Computed values

DFT (r2SCAN) gives triclinic Ca2 O12 Ti5 (#2) a unit cell volume of 240.0 Å³, a number of formula units Z of 1 and a volume per atom of 12.63 Å³. DFT (r2SCAN) gives orthorhombic Ag2 Cd1 S2 Se2 Sn1 (#42) a unit cell volume (32 atoms) of 839.2 Å³.